DFT results

Au5Ca2Si in I4mm / r²SCAN / mean Ca Bader volume 15.2 Å³ / mean Au Bader volume 29.0 Å³ / mean Si Bader volume 10.6 Å³
OsCeSr2O6 in P2_1/c / r²SCAN / mean Sr Bader volume 16.7 Å³ / mean Ce Bader volume 15.5 Å³ / mean Os Bader volume 11.5 Å³ / mean O Bader volume 13.6 Å³
Ga9InAg3 in C2/m / r²SCAN / mean Ag Bader volume 18.8 Å³ / mean In Bader volume 26.4 Å³ / mean Ga Bader volume 18.6 Å³
Al3Pt4Mg in Pmma / r²SCAN / mean Mg Bader volume 4.8 Å³ / mean Pt Bader volume 23.9 Å³ / mean Al Bader volume 5.4 Å³
KW2O9As in P2_12_12_1 / r²SCAN / mean K Bader volume 20.1 Å³ / mean W Bader volume 8.9 Å³ / mean As Bader volume 7.6 Å³ / mean O Bader volume 15.6 Å³
Ce(IO3)3 in P21/c / r²SCAN / mean Ce Bader volume 17.3 Å³ / mean I Bader volume 16.5 Å³ / mean O Bader volume 15.3 Å³
Al3V4Ti2C3 in C2/c / r²SCAN / mean Ti Bader volume 9.7 Å³ / mean V Bader volume 10.3 Å³ / mean Al Bader volume 18.2 Å³ / mean C Bader volume 11.1 Å³
MoNbMnO6 in P4_2nm / r²SCAN+U / mean Mn Bader volume 9.4 Å³ / mean Nb Bader volume 9.1 Å³ / mean Mo Bader volume 9.5 Å³ / mean O Bader volume 12.7 Å³